DFT results

| Compound | Symmetry | Theory | Result |
|---|---|---|---|
| Au7Ni | I4/mmm | GGA-PBEsol | conventional cell volume (16 atoms) 260.2 Å³ |
| Zn2ScSi | P4/mmm | r²SCAN | unit cell volume (4 atoms) 62.68 Å³; volume per atom 15.67 Å³ |
| SnGa2MgN4 | Pm | MACE-MPA-0 (machine-learned potential) | conventional cell volume 104.5 Å³; number of formula units Z 1 |
| Sc6Se3TeO2 | C2/m | GGA-PBEsol | cell volume V (Z = 2) 417.7 Å³ |
| chalcopyrite copper gallium sulfide | I-42d | DFT-LDA | volume of the conventional unit cell (16 atoms) 285.9 Å³; volume per atom 17.87 Å³ |
| SnZn2SiAs4 | I-42m | HISS | unit cell volume 367.9 Å³; number of formula units Z 2 |
| Pb3SiO | Pm-3m | GGA-PBEsol | unit cell volume (Z = 1) 118.5 Å³; volume per atom 23.69 Å³ |
| InB4P4Sb | I-4 | r²SCAN | unit cell volume 300.5 Å³; number of atoms in the cell 20; volume per atom 15.03 Å³ |
| MoTc2 | P63/mmc | r²SCAN | conventional cell volume 88.80 Å³; number of atoms in the cell 6; volume per atom 14.80 Å³ |
| CuBaTeF | P4/nmm | SevenNet-l3i5 (machine-learned potential) | unit cell volume (8 atoms) 187.6 Å³ |
| Ti2Se | P6_3/mmc | DFT-LDA | unit cell volume 98.88 Å³; number of formula units Z 2 |
| Tl9HoTe6 | I4/m | r²SCAN+rVV10 | cell volume 1038 Å³; number of formula units Z 2 |
| CaTi2O10P2 | Fdd2 | r²SCAN | cell volume V 1364 Å³; number of atoms in the cell 120; volume per atom 11.37 Å³ |
| Hg5S2Se2Te | Imm2 | GGA-PBEsol | volume of the conventional unit cell (20 atoms) 570.6 Å³; volume per atom 28.53 Å³ |
| TcTi3O | P4/mmm | r²SCAN | unit cell volume 66.50 Å³; number of atoms in the cell 5 |
| AlTeI | P2_1/c | HSE | cell volume V (12 atoms) 480.7 Å³ |
| trigonal BaSi2 | P-3m1 | r²SCAN | conventional cell volume (Z = 1) 77.04 Å³ |
| beta-tungsten monoboride | - | r²SCAN+rVV10 | cell volume 82.35 Å³; number of formula units Z 4 |
| Be2Ni7Dy3 | R-3m | r²SCAN | volume of the unit cell (hexagonal axes) 484.6 Å³; number of atoms in the cell 36; volume per atom 13.46 Å³ |
| BeRb3Cl5 | I4/mcm | r²SCAN+rVV10 | unit cell volume 1001 Å³; number of formula units Z 4 |
| HgNiCe | P-62m | SevenNet-l3i5 (machine-learned potential) | unit cell volume 186.9 Å³; number of atoms in the cell 9; volume per atom 20.76 Å³ |
| YAlO3 (yttrium orthoaluminate) | Imma | GGA-PBE | volume of the conventional unit cell (20 atoms) 207.9 Å³; volume per atom 10.40 Å³ |
| PdRb2C2 | P-3m1 | AM05 | unit cell volume (Z = 1) 132.5 Å³ |
| BaPt2Li4 | I4/mmm | HSE03 | unit-cell volume (Z = 2) 246.3 Å³ |
| GaIn4N5 | I-4 | vdW-DF-C09 | cell volume 299.3 Å³; number of atoms in the cell 20 |
| CdSbI | P2_1/m | rVV10 | cell volume V (6 atoms) 236.0 Å³; volume per atom 39.34 Å³ |
| Zn3Be2SeTe4 | Imm2 | DFT-LDA | unit cell volume 475.0 Å³; number of formula units Z 2; volume per atom 23.75 Å³ |
| Ga4CuRh3 | I4/mmm | r²SCAN | unit-cell volume (16 atoms) 217.5 Å³ |
| GaOs3 | Fm-3m | PET-OMat-S (machine-learned potential) | conventional cell volume 233.6 Å³; number of atoms in the cell 16; volume per atom 14.60 Å³ |
| GeZr2O6 | C222 | rigid-ion Morse (force field) | unit cell volume (Z = 2) 428.4 Å³; volume per atom 23.80 Å³ |
| HfS2 (hafnium disulfide) | R-3m | r²SCAN+D3(BJ) | cell volume V (hexagonal axes) 406.9 Å³; number of formula units Z 6; volume per atom 22.60 Å³ |
| Ga5As2Sb3 | R3m | GGA-PBE | cell volume V (hexagonal axes) 826.0 Å³; number of formula units Z 3; volume per atom 27.53 Å³ |